crystal & space group & theory & remark & energy relative to the composition-weighted average of K2PtTe2 and K2PtSe2 in their Immm forms [meV/atom] \\
\hline
K2PtTeSe & C2/m & MS2 & doubtful: it includes the strain energy of another functional's geometry & 15.80 \\